Calculated properties

Ni7Si2 [P-31m] / r2SCAN meta-GGA / density ρ: 8.27 g/cm³ / formation energy with respect to competing phases: 15 meV/atom / energy of cohesion: 5.03 eV atom⁻¹ / N(E_F): 0.63 per eV per atom
SnIn2Ir6B3 [P-62m], non-spin-polarized / r2SCAN meta-GGA / density ρ: 14.15 g/cm³ / energy of cohesion: 6.03 eV atom⁻¹ / N(E_F): 0.265 per eV per atom
AgNa2P [Cmcm] / r2SCAN+rVV10 / density ρ: 3.64 g/cm³ / formation energy with respect to competing phases: -48 meV/atom / energy of cohesion: 2.66 eV atom⁻¹
PdFeP [Pnma] / r2SCAN meta-GGA / density ρ: 8.50 g/cm³ / formation energy with respect to competing phases: 61 meV/atom / energy of cohesion: 4.42 eV atom⁻¹ / N(E_F): 0.34 per eV per atom
NbO5As [P4/n] / r2SCAN+rVV10 / density ρ: 4.79 g/cm³ / formation energy with respect to competing phases: -53 meV/atom / energy of cohesion: 5.60 eV atom⁻¹
TaZrRa2O6 [R-3m] / r2SCAN meta-GGA / density ρ: 9.26 g/cm³ / formation energy with respect to competing phases: 28 meV/atom / energy of cohesion: 6.64 eV atom⁻¹ / N(E_F): 0.21 per eV per atom
ZrTaGeOx glass (Zr:Ta:Ge = 60:23:17) / r2SCAN+rVV10 (remark: a learned potential made the glass) / density ρ: 5.91 g/cm³
Ni3Co2Ti4ScLi3Ge5 [C2] / r2SCAN+rVV10 / density ρ: 6.37 g/cm³ / formation energy with respect to competing phases: 17 meV/atom / energy of cohesion: 4.72 eV atom⁻¹
SiAlBOx glass (Si:Al:B = 81:12:7) / r2SCAN+rVV10 (remark: a learned potential made the glass; the cells have voids) / density ρ: 2.19 g/cm³
PdLi2 [R-3m] / optB86b-vdW / density ρ: 4.35 g/cm³ / formation energy with respect to competing phases: 93 meV/atom / N(E_F): 0.32 per eV per atom
NbTeSe [R3m] / r2SCAN meta-GGA / density ρ: 6.37 g/cm³ / formation energy with respect to competing phases: 10 meV/atom / energy of cohesion: 4.51 eV atom⁻¹ / N(E_F): 0.38 per eV per atom
Rh2TiB4 [Immm] / GGA-PBEsol / density ρ: 7.700 g/cm³ / mean nearest-neighbor separation: 1.988 Å / lattice constant a: 3.077 Å / unit-cell parameter b: 3.253 Å / unit-cell parameter c: 12.80 Å / average of the 7 shortest interatomic distances from the Rh site: 2.251 Å